Calculated properties

a-Co32Fe36Ta20W12; r²SCAN (remark: a learned potential made the glass); vibrational entropy at 300 K: 3.97 k_B per atom; zero-point energy: 32.5 meV/atom